First-principles data

Compound, Space group, System, Functional, Remark, Result
Ir₃Mg, No. 44, (001)-plane biaxial strain: -2.25%, vdW-DF-cx, -, "near-Fermi-level density of states (DOS, window half-width ≈ 0.2 eV) 0.460 states/eV per atom; average electron speed at the Fermi level 5.668 10⁵ m/s; elastic strain energy 24.74 meV per atom; ⟨σ∥⟩ (tension positive) -12.72 GPa"
Al₂NiZr₃N, No. 227, -, r2SCAN meta-GGA, -, free-carrier plasma frequency 1.66 eV; Fermi velocity vF (rms) 2.64 ×10⁵ m/s; ρ0 × λ 49.3 ×10⁻¹⁶ Ω m²
PdKH₂Cl₈, No. 2, -, r²SCAN+rVV10, -, E above hull 79 meV per atom; cohesive energy per atom 2.53 eV/atom; ρ_calc 2.59 g cm⁻³
Ge₃Bi₂Se₂Te₄, No. 160, -, r²SCAN+rVV10, -, atomic volume 28.7 Å³/atom
Al₇Au₄Sc₃, No. 12, -, r2SCAN meta-GGA, -, shear modulus μ 54.4 GPa; elastic modulus (E) 141 GPa; ν 0.29; ρ_calc 7.43 g cm⁻³; B 113 GPa; universal elastic anisotropy index 0.24
Sr3Au2Ga4, C2/m, -, r2SCAN meta-GGA, -, ρλ figure of merit along the worst transport axis 28.3 ×10⁻¹⁶ Ω m²
V₅P₂N, No. 55, -, r2SCAN meta-GGA, -, mean atoms-in-molecules (AIM) basin volume for V 9.7 Å^3; mean atoms-in-molecules (AIM) basin volume for P 16.6 Å^3; mean atoms-in-molecules (AIM) basin volume for N 9.9 Å^3
Ca2AsPO7, Cm, -, r2SCAN meta-GGA, signs depend on the cell's orientation, piezoelectric strain constant d11 5.1 pC/N; piezoelectric strain constant d12 0.7 pC/N; piezoelectric strain constant d13 -1.7 pC/N; piezoelectric strain constant d15 -3.7 pC/N; piezoelectric strain constant d24 8.5 pC/N; piezoelectric strain constant d26 -9.6 pC/N
WLaB₄, No. 55, -, r²SCAN shifted to the HSE06 gap, -, RI at 589 nm (along a) 3.93; b-axis refractive index at 589 nm 4.28; refractive index for 589 nm light polarised parallel to the c-axis 3.93
K2PaNpTe4, P2/m, -, r²SCAN+rVV10, -, atomic volume 36.0 Å³/atom
GaPt₅Y₂, No. 107, -, r2SCAN meta-GGA, -, N(EF) including spin-orbit coupling 0.32 per eV per atom
Li3RhH4, Cmcm, -, HSE06+D3, -, atomic volume 8.3 Å³/atom
Al₈Mo₃, No. 12, "(100) facet, d_slab = 9.0 Å", DFT-LDA, -, work function φ 4.27 eV
RbKPS4, P21/m, -, r²SCAN+rVV10, -, atomic volume 30.5 Å³/atom
TlPuAs₂O₈, No. 12, -, r²SCAN+U, -, atomic volume 17.6 Å³/atom
CuCrIrO6, Cc, -, r²SCAN+U, -, E above hull 131 meV per atom; ρ_calc 7.10 g cm⁻³; ΔEf with SOC -1.141 eV/atom
YbSrI₄, No. 10, -, r²SCAN shifted to the HSE06 gap with spin–orbit coupling, -, refractive index extrapolated to infinite wavelength 1.87; electronic dielectric constant 3.51; index of refraction n for 589 nm light 1.95; long-wavelength Δn 0.062; birefringence Δn at 589 nm 0.109; energy at which direct absorption first reaches 1 per micrometre 2.55 eV
MgCdTe2, Cm, "Co on Mg's site, site 2a at 0.25 0 0.75", r²SCAN+rVV10 with HSE06 band edges, -, "zero-phonon line for hole capture in charge state -1 1.82 eV; relaxation energy for hole capture in charge state -1 0.19 eV; ⟨ħω⟩ (h⁺ capture, initial q = -1) 18 meV; lower bound on the electron–phonon coupling strength (Huang–Rhys S) for hole capture at defect charge -1 10.6; ΔEb (classical, nonradiative hole capture, q = -1) 3.56 eV; peak emission energy Eem for hole capture at charge -1 (if radiative) 1.63 eV"
Sc₅GeTe₅, No. 12, (010) facet, r2SCAN meta-GGA, -, "r2SCAN E_ads(H₂, molecular) -0.18 eV"
LiLa2Ni4Si3, P-4m2, -, r2SCAN meta-GGA, -, zz component of the Li electric-field-gradient tensor in its principal axis system 0.18 ×10²¹ V/m²; electric field gradient asymmetry η at the lithium nucleus 0.00; absolute value of eQV_zz/h at the lithium nucleus 0.178 MHz; highest ν_NQR(Li) 0.089 MHz; zz component of the La electric-field-gradient tensor in its principal axis system -10.2 ×10²¹ V/m²; electric field gradient asymmetry η at the lanthanum nucleus 0.33
wurtzite SiGe, P63mc, at 1 GPa, HSE06 hybrid DFT, -, relative volume change -1.137 %
C20H14N2, P-1, -, HSE06 hybrid DFT, -, calculated Eg (direct) 3.72 eV; calculated energy gap including spin-orbit interaction 3.71 eV
SrAuGa, Imm2, -, r2SCAN meta-GGA, -, ρ_calc 8.21 g cm⁻³; formation energy with respect to competing phases -19 meV per atom; cohesive energy per atom 3.41 eV/atom; DOS at EF 0.49 per eV per atom
Zn₂Pt₈Ta, No. 12, -, r2SCAN meta-GGA, -, average Bader charge of Ta 1.88 e; average Bader charge of Pt -0.41 e; average Bader charge of Zn 0.70 e